Calculated properties

We ran DFT (r2SCAN) on FeRh$_{3}$Ga$_{2}$ (P$\bar{3}$m1, no. 164) and found that its logarithmic volume derivative of the magnetic moment is 0.35 and its B is 215 GPa.
When Ba$_{3}$SrZn$_{2}$ (P4mm, no. 99) is calculated with r2SCAN+rVV10, the logarithmic volume derivative of the magnetic moment is 3.18 and the B is 15.9 GPa.
When Ni$_{3}$Cu$_{4}$ (I4/mmm, no. 139) is calculated with DFT (r2SCAN), the logarithmic volume derivative of the magnetic moment is 1.11 and the B is 186 GPa.
We ran DFT (r2SCAN) on Ta6PtSb (Pm-3) and found that its logarithmic volume derivative of the magnetic moment is 2.61 and its B is 215 GPa.
When CrFeAs4 (P2/m) is calculated with DFT (r2SCAN), the logarithmic volume derivative of the magnetic moment is 1.83 and the B is 105 GPa.
When MgVPd$_{6}$ (P4/mmm, no. 123) is calculated with DFT (r2SCAN), the logarithmic volume derivative of the magnetic moment is 3.33 and the B is 160 GPa.
We ran DFT (r2SCAN) on Mn$_{2}$TaSi (Fm$\bar{3}$m, no. 225) and found that its logarithmic volume derivative of the magnetic moment is 1.38 and its B is 257 GPa.
We ran DFT (r2SCAN) on CrV2Te3Se (Cm) and found that its logarithmic volume derivative of the magnetic moment is 0.32 and its B is 60.5 GPa.
We ran DFT (r2SCAN) on YZrAu (P21/m) and found that its logarithmic volume derivative of the magnetic moment is 1.56 and its B is 83.6 GPa.
When VRuB (P$\bar{6}$2m, no. 189) is calculated with DFT (r2SCAN), the logarithmic volume derivative of the magnetic moment is 4.01 and the B is 294 GPa.
When Cr$_{5}$As$_{4}$ (I4/m, no. 87) is calculated with DFT (r2SCAN), the logarithmic volume derivative of the magnetic moment is 0.86 and the B is 60.5 GPa.
We ran DFT (r2SCAN) on Pr$_{5}$GeSi$_{2}$ (I4/mcm, no. 140) (remark: 4f moments left out) and found that its logarithmic volume derivative of the magnetic moment is 0.99 and its B is 55.3 GPa.
When Ir$_{2}$NiGa (P4/mmm, no. 123) is calculated with DFT (r2SCAN), the logarithmic volume derivative of the magnetic moment is 2.36 and the B is 262 GPa.
When Y$_{2}$CoGa (P2$_{1}$/m, no. 11) is calculated with DFT (r2SCAN), the logarithmic volume derivative of the magnetic moment is 2.29 and the B is 63.9 GPa.
We ran DFT (r2SCAN) on SrIrCu (Imma, no. 74) and found that its logarithmic volume derivative of the magnetic moment is 3.60 and its B is 101 GPa.
We ran DFT (r2SCAN) on TiTaCr (Imma, no. 74) and found that its logarithmic volume derivative of the magnetic moment is 6.06 and its B is 128 GPa.
When Ba$_{8}$GaSn$_{2}$ (C2/m, no. 12) is calculated with DFT (r2SCAN), the logarithmic volume derivative of the magnetic moment is 0.43 and the B is 15.8 GPa.
When TaNbMnB$_{4}$ (Imm2, no. 44) is calculated with DFT (r2SCAN), the logarithmic volume derivative of the magnetic moment is 1.69 and the B is 263 GPa.
When Cu$_{3}$(PF$_{6}$)F$_{6}$ (Im$\bar{3}$m, no. 229) is calculated with DFT (r2SCAN), the logarithmic volume derivative of the magnetic moment is 0.14 and the B is 87.6 GPa.
When La5Fe2Bi (Fmmm) is calculated with DFT (r2SCAN), the logarithmic volume derivative of the magnetic moment is 1.02 and the B is 38.5 GPa.
When BaMnAl4 (Pmma) is calculated with DFT (r2SCAN), the logarithmic volume derivative of the magnetic moment is 0.82 and the B is 46.5 GPa.
When Pr$_{2}$Co$_{2}$Al (C2/c, no. 15) is calculated with DFT (r2SCAN) (remark: 4f moments left out), the logarithmic volume derivative of the magnetic moment is 3.25 and the B is 64.4 GPa.
We ran DFT (r2SCAN) on Co$_{3}$Zn$_{2}$ (R$\bar{3}$m, no. 166) and found that its logarithmic volume derivative of the magnetic moment is 0.61 and its B is 160 GPa.
When Ni$_{12}$GaSn$_{3}$ (P4/mmm, no. 123) is calculated with DFT (r2SCAN), the logarithmic volume derivative of the magnetic moment is 1.47 and the B is 189 GPa.
We ran DFT (r2SCAN) on CoMnCr$_{2}$Se$_{6}$ (R3, no. 146) and found that its logarithmic volume derivative of the magnetic moment is 0.73 and its B is 82.1 GPa.
We ran DFT (r2SCAN) on La$_{2}$CoNi$_{3}$As$_{4}$ (P$\bar{4}$m2, no. 115) and found that its logarithmic volume derivative of the magnetic moment is 0.98 and its B is 120 GPa.
When Fe$_{3}$B$_{2}$ (P4/mbm, no. 127) is calculated with DFT (r2SCAN), the logarithmic volume derivative of the magnetic moment is 0.81 and the B is 237 GPa.
When HfCrIn$_{5}$ (P4/mmm, no. 123) is calculated with DFT (r2SCAN), the logarithmic volume derivative of the magnetic moment is 0.78 and the B is 70.9 GPa.
We ran DFT (r2SCAN) on La$_{5}$Sn$_{3}$I (P6$_{3}$/mcm, no. 193) and found that its logarithmic volume derivative of the magnetic moment is 0.27 and its B is 50.8 GPa.
We ran r2SCAN+rVV10 on GdCBr (C2/m, no. 12) and found that its logarithmic volume derivative of the magnetic moment is 0.02 and its B is 30.2 GPa.
We ran DFT (r2SCAN) on LaYInSn (Amm2, no. 38) and found that its logarithmic volume derivative of the magnetic moment is -0.47 and its B is 59.6 GPa.
When Ti5MoZn4 (P4/mmm) is calculated with DFT (r2SCAN), the logarithmic volume derivative of the magnetic moment is 3.13 and the B is 123 GPa.